{"compound": "Ga4VO8", "space_group": "C2/m", "method": "HSE06 hybrid DFT", "enthalpy of formation [eV per atom]": -2.11}
{"compound": "PtAlO2 (platinum aluminum oxide)", "space_group": "R-3m, No. 166", "method": "r2SCAN meta-GGA", "enthalpy of formation [eV per atom]": -2.20}
{"compound": "Rb3 S2 Se1", "space_group": "P-62m, No. 189", "method": "r²SCAN+rVV10", "enthalpy of formation [eV per atom]": -1.10}
{"compound": "Sr2PbSnO", "space_group": "P4/mmm", "method": "DFT (PBEsol)", "enthalpy of formation [eV per atom]": -1.24}
{"compound": "CsRb2CuCl5", "space_group": "I422", "method": "r²SCAN+U+rVV10", "enthalpy of formation [eV per atom]": -1.77}
{"compound": "PtIrNi2Al4 intermetallic", "space_group": "Pmm2, No. 25", "method": "MS-B86bl", "enthalpy of formation [eV per atom]": -0.84}
{"compound": "Sc5Cu2 intermetallic", "space_group": "C2/c, No. 15", "method": "r2SCAN meta-GGA", "enthalpy of formation [eV per atom]": -0.13}
{"compound": "Mn3Cu intermetallic", "space_group": "Pm-3m, No. 221", "method": "rMS-RPBEl", "remark": "doubtful: the run may have ended in a false, metastable or unconverged electronic or spin state", "enthalpy of formation [eV per atom]": 0.32}